Simulation summary

RuOF [P3m1]
functional: r2SCAN
remark: another spin order may be lower
magnetic moment: 1.00 μB/formula unit

(O2)PdF5 [P1]
functional: r²SCAN+rVV10
magnetic moment: 0.99 μB/formula unit

NdPtSb [P63mc]
functional: PBEsol
remark: 4f moments left out
magnetic moment: 0.00 μB/formula unit

ScSi3C3 [C2/m]
functional: r2SCAN
magnetic moment: 0.00 μB/formula unit

Sc6ZrS8 [Fm-3m]
functional: r2SCAN
magnetic moment: 0.00 μB/formula unit

TlCuHfS3 [Pnma]
functional: r2SCAN
magnetic moment: 0.00 μB/formula unit

MnAs (manganese arsenide) [Fm-3m]
functional: r2SCAN
magnetic moment: 4.0 μB/formula unit

La4IrGe2 [C2/m]
functional: r2SCAN
magnetic moment: 0.30 μB/formula unit

OsBe2 [Fd-3m]
functional: r2SCAN
magnetic moment: 0.00 μB/formula unit

Ba2TiSnO6 [Fm-3m]
functional: r²SCAN+rVV10
magnetic moment: 0.00 μB/formula unit

Tl2SnCl6 (thallium hexachlorostannate) [Fm-3m]
functional: r²SCAN+rVV10
magnetic moment: 0.00 μB/formula unit

LiBiTe2 [P4mm]
functional: r2SCAN
magnetic moment: 0.00 μB/formula unit